First-principles data

cubic MgSrBaTeO6 (F-43m, cubic) / GW (G0W0@r2SCAN) / calculated band gap: 5.09 eV
TlPuGe2Br8 (P-1) / r2SCAN+rVV10 / nearest neighbours (Ge–Br): 2.46 Å / nearest neighbours (Pu–Br): 2.86 Å / nearest neighbours (Tl–Br): 3.20 Å
orthorhombic GaZn2Cu3 (Cmmm, orthorhombic) / DFT (r2SCAN) / absorption of a small sphere in water (400 to 700 nm): 16 μm²/μm³ / absorption of a small sphere in water (700 to 1350 nm): 3.2 μm²/μm³
Ti5Si3(0001) on AuZn(111) / r2SCAN+rVV10 / work of separation: 3.73 J/m² / shortest distance across: 2.47 Å / contact potential: -1.60 eV
tetragonal Ti12ZrHf3Ba16O48 (I4mm, tetragonal) / HSEsol / magnetic moment: 0.00 μB/atom
Hf3WAl2 (P-3m1) / DFT (PBEsol) (remark: without LO-TO splitting) / highest zone-center phonon: 321 cm-1
tetragonal Y2Ba3O6 (I4/mmm, tetragonal) / DFT (r2SCAN) / hole mass (in the ab plane): 1.1 m_e
tetragonal SnBa2Te2F2 (P-4m2, tetragonal) / r2SCAN+rVV10 shifted to the HSE06 gap / refractive index at long wavelengths: 2.62 / electronic permittivity: 6.85 / refractive index at 589 nm: 2.98 / birefringence at long wavelengths: 0.148 / birefringence at 589 nm: 0.260 / onset of direct absorption at 1 per μm: 1.90 eV
delafossite CuGaO2 (R-3m) / DFT (PBE) / formation energy: -1.30 eV/atom
monoclinic AgMgCl3 (P2_1/m, monoclinic) / DFT (PBEsol) / bulk modulus: 15 GPa
monoclinic YSbS3 (P2_1/m, monoclinic), Sb-on-S antisite defect (SbS), site 2e at 0.46 0.25 0.33 / r2SCAN+rVV10 with HSE06 band edges / transition level above valence band (+1/-1): 0.83 eV / transition level below conduction band (+1/-1): 0.56 eV
orthorhombic Sn2TeS (031) (Pmn2_1, orthorhombic) / DFT (r2SCAN) / surface energy: 0.19 J/m2
triclinic C2H8Cl2N4O2Zn (P-1, triclinic) / r2SCAN + SOC / r2SCAN gap with the coupling: 5.45 eV
orthorhombic PtAgPS2 (Cmc2_1, orthorhombic) / DFT (r2SCAN) / non-polar reference's energy above the crystal: 289 meV/atom
cubic Ru3PaB (Pm-3m, cubic), gap: HSE06, wavelength: 365, period: 100, width: 30, height: 150 / Meep, on r2SCAN / wire-grid extinction ratio at 365 nm: 47.7 dB / wire-grid transmittance at 365 nm: 59 %
LaBiV2O8 (I-4m2) / DFT (r2SCAN) / hole mass (in the ab plane): 2.8 m_e / hole mass (along c): 1.1 m_e
L12 Cu3Pt / PBE+D3 / lattice constant a: 3.671 Å [experiment: a = 3.682 Å (ordered Cu3Au type)]
Mo2CuB2 (Immm) / MACE-MPA-0 (machine-learned potential) / bulk modulus: 300 GPa
monoclinic AsP5 (Cm, monoclinic), substitutional C on the P site (CP), site 2a at 0.6 0 0.7, in the growth that favours it most / r2SCAN+rVV10 with HSE06 band edges / formation energy with Fermi level in mid gap: 1.81 eV
tetragonal CoNiLiF6 (P4_2nm, tetragonal) / r2SCAN+U / magnetic moment: 0.00 μB/atom
9R-ZnS / DFT (r2SCAN) / elastic Debye temperature: 361.5 K [experiment: ZnS (phase not stated): Debye temperature 315 K (calorimetric, low-temperature limit)]
monoclinic Ga2Te2ICl (Cm, monoclinic) / r2SCAN+rVV10 / volume: 34.1 Å³/atom
rhombohedral ScKO2 (10-11) (R-3m, rhombohedral), terminated by half a layer of K over O, from the bulk band edges / DFT (r2SCAN) / surface electron affinity: -0.99 eV
tetragonal SnMgN2 (I-42d, tetragonal), +1% uniaxial strain along [100] / PET-MAD-S 1.6 (machine-learned potential) / energy relative to the unstrained cell: 0.463 meV/atom / uniaxial stress, positive in tension: 1.048 GPa
trigonal GePb8C3 (P3m1, trigonal), +1% biaxial strain in the (0001) plane / r2SCAN+rVV10 / volume: 26.5 Å³/atom
tetragonal PtIr3Sc2Si4 (P-4m2, tetragonal) / DFT (r2SCAN) / interband ε2 (3 eV): 13 / interband ε2 (5 eV): 8.6
hexagonal ZnZr5Sb3 (P6_3/mcm, hexagonal) / PBEsol + SOC / electron phonon coupling lambda: 0.27 / three lowest branches share of lambda: 7 % / superconducting temperature: 0.00 K / superconducting temperature anisotropic: 0.00 K / Sommerfeld coefficient with phonon enhancement: 13 mJ/(K² mol of formula units) / states of both spins at Fermi level: 0.47 per eV per atom
Sc4CoAu3 (P4/mmm) / DFT (r2SCAN) / magnetisation: 0.059 T / spin polarisation at Fermi level: 18 %
tetragonal CuThPO (P4/nmm, tetragonal), positive charge carriers (holes) / r2SCAN + SOC (remark: The undoped crystal's own electrons and holes change the coefficient by 10 μV/K or more up to 10²⁰ per cm³ at 300 K, up to 10²⁰ at 600 K and up to 10²⁰ at 900 K, and the second set's often at heavier doping and lower temperature too. Those values, of which some even have their sign reversed, hang on the overlap, and on giving electrons and holes the same relaxation time. r2SCAN can close a real gap) / highest power factor over relaxation time (300 K): 3.7 ×10¹⁰ W/(m K² s) / highest power factor over relaxation time (600 K): 11 ×10¹⁰ W/(m K² s) / highest power factor over relaxation time (900 K): 17 ×10¹⁰ W/(m K² s)
monoclinic As2SeS2 (P2_1/c, monoclinic), missing As atom (VAs), site 4e at 0.29 0.67 0.98, in the growth that favours it most / r2SCAN+rVV10 with HSE06 band edges / formation energy with Fermi level at valence band top (charge +3): 1.08 eV / formation energy with Fermi level at valence band top (charge +2): 0.65 eV / formation energy with Fermi level at valence band top (charge +1): 0.41 eV / formation energy with Fermi level at valence band top (charge 0): 1.42 eV / formation energy with Fermi level at valence band top (charge -1): 2.23 eV / formation energy with Fermi level at valence band top (charge -2): 3.98 eV
rhombohedral VAg3Sc3S8 (R-3m, rhombohedral), on the lattice of Sc3Ag3VSe8 / DFT (PBEsol) / magnetic moment: 0.07 μB/atom
cubic GeSi7 (P-43m, cubic) / r2SCAN + SOC (remark: The undoped crystal's own electrons and holes change the coefficient by 10 μV/K or more up to 10¹⁸ per cm³ at 600 K and up to 10¹⁹ at 900 K, and the second set's often at heavier doping and lower temperature too. Those values hang on the gap, and on giving electrons and holes the same relaxation time. r2SCAN usually makes a gap too narrow. HSE06 gives these bands a gap of 0.94 eV) / undoped Seebeck coefficient with scattering by density of states (300 K): -499 μV/K / undoped Seebeck coefficient with scattering by density of states (600 K): -181 μV/K / undoped Seebeck coefficient with scattering by density of states (900 K): -63 μV/K